Sc2Te3 (space group Fddd) by r2SCAN+rVV10 → net moment 0.00 μB per atom
Ag₂CaRbTe₄ (space group I4mm, no. 107) by r2SCAN → net moment 0.00 μB per atom
La₂NiRh₃Si₄ (space group P4̄m2, no. 115) by r2SCAN → net moment 0.00 μB per atom
B1 lanthanum phosphide by r2SCAN → net moment 0.00 μB per atom
(001)-oriented CoNi₂ surface (space group Immm, no. 71), 14.7 Å film by LDA → net moment 0.97 μB per atom
beryllium nitride (Be₃N₂) (space group Cmc2₁, no. 36) by r2SCAN → net moment 0.00 μB per atom
NbRuTa₂ (space group Fm3̄m, no. 225) by r2SCAN → net moment 0.00 μB per atom
F₁₀Pu₃Rb (space group C2/m, no. 12) by r2SCAN+U → net moment 1.07 μB per atom
Au₂Bi₂CdCs₂ (space group I4/mmm, no. 139) by r2SCAN → net moment 0.00 μB per atom
Lu₃Pt (space group Pnma, no. 62) by r2SCAN → net moment 0.06 μB per atom
MoN₂Re₂ (space group R3̄m, no. 166) by vdW-DF-cx → net moment 0.00 μB per atom